Calculated properties

Crystal  Symmetry  Functional  Result
monoclinic InAgBaTe₃  P2₁/m  r²SCAN+rVV10  field gradient Vzz (In) -7.53 ×10²¹ V/m²; field gradient's asymmetry (In) 0.22; quadrupole coupling size (In) 141 MHz; highest NQR line (In) 23.3 MHz
PbAc2Si2S8  Cc  r²SCAN+rVV10  field gradient Vzz (Pb) 19.6 ×10²¹ V/m²; field gradient's asymmetry (Pb) 0.79
tetragonal CuCs₂I₂Cl₄  I4/mmm  r²SCAN+rVV10  field gradient Vzz (Cs) 2.73 ×10²¹ V/m²; field gradient's asymmetry (Cs) 0.00; quadrupole coupling size (Cs) 0.226 MHz; highest NQR line (Cs) 0.049 MHz; field gradient Vzz (Cu) -1.06 ×10²¹ V/m²; field gradient's asymmetry (Cu) 0.00
Ba4LuMn3O12  R-3m  r²SCAN+U  field gradient Vzz (Lu) 3.13 ×10²¹ V/m²; field gradient's asymmetry (Lu) 0.00; quadrupole coupling size (Lu) 264 MHz; highest NQR line (Lu) 56.5 MHz
tetragonal AlNi₆Nb  P4/mmm  r²SCAN  field gradient Vzz (Nb) 1.90 ×10²¹ V/m²; field gradient's asymmetry (Nb) 0.00; quadrupole coupling size (Nb) 14.7 MHz; highest NQR line (Nb) 2.45 MHz; field gradient Vzz (Al) -0.05 ×10²¹ V/m²; field gradient's asymmetry (Al) 0.00
Hf3ZrCo2  Pmc21  r²SCAN  field gradient Vzz (Zr) -2.43 ×10²¹ V/m²; field gradient's asymmetry (Zr) 0.45; quadrupole coupling size (Zr) 10.4 MHz; highest NQR line (Zr) 2.99 MHz
orthorhombic SnPdTe  Pca2₁  r²SCAN  field gradient Vzz (Pd) 1.54 ×10²¹ V/m²; field gradient's asymmetry (Pd) 0.67; quadrupole coupling size (Pd) 24.6 MHz; highest NQR line (Pd) 6.87 MHz; field gradient Vzz (Sn) 14.1 ×10²¹ V/m²; field gradient's asymmetry (Sn) 0.41
3R-NbS2  R3m  r²SCAN+rVV10  field gradient Vzz (Nb) -7.92 ×10²¹ V/m²; field gradient's asymmetry (Nb) 0.09; quadrupole coupling size (Nb) 61.3 MHz; highest NQR line (Nb) 10.2 MHz
orthorhombic Ta₂FeSrN₄  Cmcm  r²SCAN  field gradient Vzz (Ta) -10.3 ×10²¹ V/m²; field gradient's asymmetry (Ta) 0.58; quadrupole coupling size (Ta) 789 MHz; highest NQR line (Ta) 163 MHz
orthorhombic LaGaO₃ (lanthanum gallium oxide)  Imma  r²SCAN  field gradient Vzz (La) -9.63 ×10²¹ V/m²; field gradient's asymmetry (La) 0.69; quadrupole coupling size (La) 47.9 MHz; highest NQR line (La) 9.75 MHz; field gradient Vzz (Ga) -0.56 ×10²¹ V/m²; field gradient's asymmetry (Ga) 0.12
monoclinic SnPd₄Y₃  Pm  r²SCAN  field gradient Vzz (Sn) -2.22 ×10²¹ V/m²; field gradient's asymmetry (Sn) 0.83
monoclinic Bi₂Pt₃S₂  C2/m  r²SCAN  field gradient Vzz (S) -3.42 ×10²¹ V/m²; field gradient's asymmetry (S) 0.35; quadrupole coupling size (S) 5.74 MHz; highest NQR line (S) 2.93 MHz
tetragonal MgCa₂Ba  I4/mmm  r²SCAN  field gradient Vzz (Ba) -0.41 ×10²¹ V/m²; field gradient's asymmetry (Ba) 0.00; quadrupole coupling size (Ba) 2.36 MHz; highest NQR line (Ba) 1.18 MHz; field gradient Vzz (Mg) 0.25 ×10²¹ V/m²; field gradient's asymmetry (Mg) 0.00
tetragonal GaZn₃Rh₄  P4/mmm  r²SCAN  field gradient Vzz (Rh) 1.24 ×10²¹ V/m²; field gradient's asymmetry (Rh) 0.72; field gradient Vzz (Ga) 0.11 ×10²¹ V/m²; field gradient's asymmetry (Ga) 0.00; quadrupole coupling size (Ga) 0.448 MHz; highest NQR line (Ga) 0.224 MHz
tetragonal InIr₂NiB  P4/mmm  r²SCAN  field gradient Vzz (Ni) 3.77 ×10²¹ V/m²; field gradient's asymmetry (Ni) 0.00; quadrupole coupling size (Ni) 14.8 MHz; highest NQR line (Ni) 7.39 MHz; field gradient Vzz (In) -5.18 ×10²¹ V/m²; field gradient's asymmetry (In) 0.00
tetragonal GaZnCa₂  P4/mmm  r²SCAN  field gradient Vzz (Ca) -0.17 ×10²¹ V/m²; field gradient's asymmetry (Ca) 0.00; quadrupole coupling size (Ca) 0.165 MHz; highest NQR line (Ca) 0.035 MHz; field gradient Vzz (Zn) 1.22 ×10²¹ V/m²; field gradient's asymmetry (Zn) 0.00